First-principles data

Within r2SCAN meta-GGA, VCoRhZn in P4mm is found to have a largest sphere-integrated spin magnetic moment of 1.53 μ_B. trigonal magnesium arsenide was studied in r2SCAN meta-GGA, where its bulk modulus B equals 59 GPa. Cs3LiFeO4 in Cc was studied in r²SCAN+U, where its volume per atom equals 20.6 Å³/atom. Within r2SCAN meta-GGA, YMg2Zn in F-43m is found to have a free-carrier plasma energy without interband screening of 4.97 eV, a position of the lowest plasmon resonance of 11.87 eV, an interband transition threshold of 0.40 eV, a plasmonic quality factor −ε_1/ε_2 at 633 nm of 0.01, a percentage of solar radiation absorbed by an opaque slab of 43 % and a luminous transmittance T_lum for a 10 nm thin film of 23 %. Within r²SCAN+rVV10, Zr3GeO8 in I-42m is found to have a maximum M_2 (longitudinal acoustic mode) of 0.82 10⁻¹⁵ s³/kg, a maximum Brillouin figure of merit n⁷p²/(ρv) of 24.0 10⁻⁹ m² s/kg, a pressure derivative of the average refractive index (dn/dP) of -0.48 10⁻³ per GPa and a maximum stress-optic coefficient of 4.07 per TPa. Within r2SCAN meta-GGA, Ir2InGa2 in I4/mmm is found to have a ΔE_f of -0.34 eV atom⁻¹. Within r2SCAN meta-GGA, Ba3SrCa3 in P6/mmm is found to have a Sr local moment of -0.09 μ_B. Within r2SCAN meta-GGA, BaCaCd2F8 in Pmmm is found to have a n(Ba 5p) per atom summed over filled states of 5.9, a band center ε_5p − E_VBM of occupied Ba states of -8.18 eV, a n(Cd 4d) per atom summed over filled states of 10, a band center ε_4d − E_VBM of occupied Cd states of -4.79 eV, a n(F 2p) per atom summed over filled states of 5.8 and a band center ε_2p − E_VBM of occupied F states of -1.31 eV. Within r²SCAN+U, Cr3B7O13Br in F-43c is found to have a shear modulus μ of 107 GPa, a modulus of elasticity in tension of 266 GPa, a Poisson's ratio of 0.24, a mass density of 3.86 g/cm^3, a bulk modulus −V(∂P/∂V) of 169 GPa and an elastic anisotropy index Aᵁ of 0.16. The (110) surface plane of La2AsTe in P4/mmm (15.6 Å thin film) was studied in r2SCAN meta-GGA, where its E_vac − E_F equals 2.81 eV. U2SbN2 in I4/mmm was studied in r2SCAN meta-GGA, where its ΔE_f equals -1.49 eV atom⁻¹. Within GGA-PBEsol, NaMg2Cd2P3 in R-3m is found to have a lowest ω_opt(Γ) (< 0 if imaginary) of 52.97 cm-1. Within r²SCAN+rVV10, claudetite II (arsenic trioxide) is found to have a hole density-of-states effective mass of 1.7 mₑ, an effective density of states in the valence band at room temperature of 5.7e+19 cm^-3 and an energy offset between the first and second valence bands of 0.26 eV. Sc5O7 in C2/m was studied in r2SCAN meta-GGA, where its shear modulus μ equals 89 GPa and its modulus of elasticity in tension equals 224 GPa. SmCu4Ag in F-43m was studied in r2SCAN meta-GGA, where its free-carrier plasma energy without interband screening equals 3.28 eV, its position of the lowest plasmon resonance equals 10.19 eV, its plasmonic quality factor −ε_1/ε_2 at 633 nm equals 0.20, its percentage of solar radiation absorbed by an opaque slab equals 38 %, its luminous transmittance T_lum for a 10 nm thin film equals 24 % and its average interband dielectric loss factor ε″ over the 800–2500 nm band equals 40. Zn3SeS2 in Cc was studied in r2SCAN meta-GGA, where its stiffness coefficient c11 equals 128 GPa, its stiffness coefficient c12 equals 51.2 GPa, its stiffness coefficient c13 equals 42.2 GPa, its stiffness coefficient c22 equals 127 GPa, its stiffness coefficient c23 equals 42.4 GPa and its stiffness coefficient c33 equals 136 GPa.